First-principles data

HSE06 gives FeO (space group C2/c) a theoretical band gap of 2.2 eV.
r²SCANh gives NaScGaZr2N5 (space group P3m1) a theoretical band gap of 1.9 eV.